Simulation summary

With r2SCAN, we obtain for SrPdV2O8 (P-3m1, trigonal) an effective mass of electrons of 10.00 m0.
With r²SCAN+U, we obtain for Mg30ZnVO32 (P4/mmm, tetragonal) an effective mass of electrons of 0.38 m0.
Calculations on Tl2PbTcCl8 (P-1, triclinic) with r²SCAN+rVV10 yield an effective mass of electrons of 49.00 m0.
With r2SCAN, we obtain for TlBSe3 (Cc, monoclinic) an effective mass of electrons of 0.41 m0.
With LDA+U, we obtain for cubic lead hafnate (Pm-3m, cubic) an effective mass of electrons of 0.27 m0.
Calculations on SrZnSbF (P4/nmm) with r2SCAN yield an effective mass of electrons of 0.19 m0.
With r²SCAN+rVV10, we obtain for C12H18O7 (P-1, triclinic) an effective mass of electrons of 6.00 m0.
Calculations on Na2SrPbBr6 (R3) with r2SCAN yield an effective mass of electrons of 1.17 m0.
With HSE06+SOC, we obtain for Cu2HgGeTe3S (Cm) an effective mass of electrons of 0.19 m0.
With r2SCAN, we obtain for Pb3Cd2S3Te2 (R3m) (-1.5% uniaxial strain along [1-100]) an effective mass of electrons of 0.23 m0.
With r²SCAN+rVV10, we obtain for AsS2 (P-1, triclinic) an effective mass of electrons of 0.73 m0.
Calculations on PbLaNaSeTe2 (Cmcm, orthorhombic) with r2SCAN yield an effective mass of electrons of 0.42 m0.
Calculations on CdClI (C2/m, monoclinic) with r²SCAN+rVV10 yield an effective mass of electrons of 0.29 m0.
Calculations on green phase Y211 with r2SCAN yield an effective mass of electrons of 19.00 m0.
With optB88-vdW, we obtain for ordered Rb0.5K0.5Sr0.75Ca0.25As (Fmm2, orthorhombic) an effective mass of electrons of 0.21 m0.
With r2SCAN, we obtain for La2HfSe5 (Pnma, orthorhombic) an effective mass of electrons of 0.79 m0.
Calculations on Tl3Ho2ScS6 (C2/m, monoclinic) with r²SCAN+rVV10 yield an effective mass of electrons of 0.96 m0.
With r²SCAN+rVV10, we obtain for YAuS2 (P6_3/mmc, hexagonal) an effective mass of electrons of 0.58 m0.
With r²SCAN+rVV10, we obtain for strontium aluminate (P2_1/m, monoclinic) an effective mass of electrons of 1.18 m0.
With r²SCAN+U, we obtain for Fe2PaWO8 (I-4m2) an effective mass of electrons of 3.90 m0.
With vdW-DF-C09, we obtain for Lu2Si2Se7 (C2/m, monoclinic) an effective mass of electrons of 0.30 m0.
Calculations on CsAgCdF6 (Imma, orthorhombic) with r2SCAN yield an effective mass of electrons of 1.70 m0.
With LDA, we obtain for B3P2N (P3m1, trigonal) an effective mass of electrons of 0.49 m0.
Calculations on KMgSbCl6 (P312) with WC yield an effective mass of electrons of 1.27 m0.